DFT results

OsGe2 [C2/m, #12] by HSE06+D3 -> conventional cell volume 179.5 Å³, number of atoms in the cell 12
RbScRu2O6 [I-42m, #121] by SevenNet-l3i5 (machine-learned potential) -> unit-cell volume 240.1 Å³, number of atoms in the cell 20
NiCo2AsTe2 [Cmcm, #63] by r2SCAN -> volume of the unit cell 460.6 Å³, number of formula units Z 4, volume per atom 19.19 Å³
Ge3C [P-4m2, #115] by AM05 -> unit cell volume 68.44 Å³, number of atoms in the cell 4
NdPt2Si2 [I4/mmm] by PBEsol -> cell volume (Z = 2) 171.4 Å³, volume per atom 17.14 Å³
rocksalt TiN [Fm-3m, #225] by PBEsol -> unit cell volume (Z = 4) 74.34 Å³, volume per atom 9.293 Å³
Ac2NiPdO6 [R-3, #148] by r2SCAN+rVV10 -> volume of the unit cell (hexagonal axes) 376.8 Å³, number of formula units Z 3
B2 RhTi [Pm-3m] by LDA -> unit cell volume (Z = 1) 28.27 Å³
Ac3GaSi3 [Imm2, #44] by r2SCAN -> unit cell volume (Z = 2) 379.1 Å³
Ta2Rh2In [I4/mmm, #139] by optPBE-vdW -> cell volume (10 atoms) 174.1 Å³
Sb2S3 [P-3m1, #164] by vdW-DF3-opt1 -> unit cell volume (5 atoms) 122.3 Å³
L10 NiPd [P4/mmm, #123] by EAM (force field) -> unit cell volume (Z = 1) 26.27 Å³